formula & symmetry & method & 400–700 nm absorption cross section per volume of a sphere in water in the small-particle limit [μm²/μm³] & 700–1350 nm absorption cross section per volume of a sphere in water in the small-particle limit [μm²/μm³] \\
\hline
Au8Zn2Sb & C2/m & r2SCAN & 16 & 2.8 \\
Sn₄Ag₃ & C2/m, No. 12 & r2SCAN & 12 & 2.3 \\
OsGe₂ & C2/m, No. 12 & r2SCAN & 4.4 & 1.4 \\
CaHfZn2 & P4/mmm & r2SCAN & 18 & 6.0 \\